Q: What does r²SCAN+U give for TaMoO4 (I4_1md) (remark: without LO-TO splitting)?
A: The highest Γ-point phonon frequency is 836 cm⁻¹.

Q: What does r²SCAN+U give for FeO (ferrous oxide) (C2/c) (at 300 K)?
A: The lattice thermal conductivity along the a axis within a single 100 nm grain is 6.8 W/m·K, the b-axis lattice thermal conductivity of a single 100 nm grain is 8.1 W/m·K and the single-grain lattice thermal conductivity κl (c axis, 100 nm grain) is 5.6 W/m·K.

Q: What does r2SCAN meta-GGA give for ZrV6Sn6 (P6/mmm)?
A: The Zr 4d PDOS per atom integrated over occupied states is 3.2, the occupied Zr 4d band center relative to the Fermi level is -2.00 eV, the V 3d PDOS per atom integrated over occupied states is 4.0, the occupied V 3d band center relative to the Fermi level is -1.66 eV, the Sn 5s PDOS per atom integrated over occupied states is 1.4 and the occupied Sn 5s band center relative to the Fermi level is -7.83 eV.

Q: What does HSE06+BSE give for NaLiTiF6 (P312)?
A: The binding energy of the lowest zero-momentum exciton is 3.571 eV, the first bright exciton energy EX is 4.221 eV and the refractive index at 589 nm including excitonic effects is 1.640.